Computed values

Compound & Symmetry & Theory & Result \\
\hline
tetragonal Sc2CuAu2ZnAl2 & P-4m2 & DFT (r2SCAN) & energy above the convex hull 57 meV/atom; cohesive energy of the solid 4.02 eV per atom; total DOS at the Fermi energy 0.21 per eV per atom; band value of the electronic specific heat coefficient 4.00 mJ/(mol K²); mass density 8.41 g/cc; formation energy per atom including spin-orbit coupling -0.608 eV per atom \\
orthorhombic La2RhCu & Amm2 & DFT (r2SCAN) & energy above the convex hull 33 meV/atom; cohesive energy of the solid 4.78 eV per atom; total DOS at the Fermi energy 0.69 per eV per atom; band value of the electronic specific heat coefficient 6.52 mJ/(mol K²); mass density 7.62 g/cc \\
orthorhombic HfGaSn & Cmcm & DFT (r2SCAN) & energy above the convex hull 72 meV/atom; cohesive energy of the solid 4.49 eV per atom; total DOS at the Fermi energy 0.44 per eV per atom; band value of the electronic specific heat coefficient 3.15 mJ/(mol K²); mass density 10.1 g/cc; formation energy per atom including spin-orbit coupling -0.337 eV per atom \\
orthorhombic Ag6InSb & Pmm2 & DFT (r2SCAN) & energy above the convex hull 59 meV/atom; cohesive energy of the solid 2.77 eV per atom; total DOS at the Fermi energy 0.27 per eV per atom; band value of the electronic specific heat coefficient 5.04 mJ/(mol K²); mass density 9.71 g/cc; formation energy per atom including spin-orbit coupling -0.003 eV per atom \\
monoclinic AgAuZn2 & Cm & DFT (r2SCAN) & energy above the convex hull 26 meV/atom; cohesive energy of the solid 2.44 eV per atom; total DOS at the Fermi energy 0.23 per eV per atom; band value of the electronic specific heat coefficient 2.16 mJ/(mol K²); mass density 11.6 g/cc; formation energy per atom including spin-orbit coupling -0.138 eV per atom \\
hexagonal UFe3B2 & P6/mmm & DFT (r2SCAN) & energy above the convex hull 60 meV/atom; cohesive energy of the solid 5.55 eV per atom; total DOS at the Fermi energy 0.63 per eV per atom; band value of the electronic specific heat coefficient 9.00 mJ/(mol K²); mass density 10.86 g/cc; formation energy per atom including spin-orbit coupling -0.260 eV per atom \\
orthorhombic Ca3Cu9Ga2 & Immm & DFT (r2SCAN) & energy above the convex hull 74 meV/atom; cohesive energy of the solid 3.51 eV per atom; total DOS at the Fermi energy 0.41 per eV per atom; band value of the electronic specific heat coefficient 13.6 mJ/(mol K²); mass density 5.77 g/cc \\
Sc5CoPt2In2 & P4/mbm & DFT (r2SCAN) & energy above the convex hull 127 meV/atom; cohesive energy of the solid 4.83 eV per atom; total DOS at the Fermi energy 0.58 per eV per atom; band value of the electronic specific heat coefficient 13.7 mJ/(mol K²); mass density 7.44 g/cc; formation energy per atom including spin-orbit coupling -0.716 eV per atom \\